compound; space group; theory; L*; CIELAB red-green coordinate a*; b* (CIELAB color); chroma C*
Ca2AuSn; Amm2, #38; r²SCAN; 74; 6; -2; 6
Rh6Zn5Ge; Cmmm, #65; r²SCAN; 76; -2; 0.00; 2
Zr5BiAs2; I4/mcm, #140; r²SCAN; 74; 3; 5; 6
LaY2Pd; P4/mmm, #123; r²SCAN; 80; 3; -1; 3
Fe3Co2; I4/mmm, #139; r²SCAN; 77; 1; 1; 2
ScMg4Ga5; P4/mmm, #123; r²SCAN; 88; 2; 6; 6
Pd5AuSb; P4/mmm, #123; r²SCAN; 80; 4; 1; 4
CaNiIn6; P4/mmm, #123; r²SCAN; 85; 0.00; -2; 2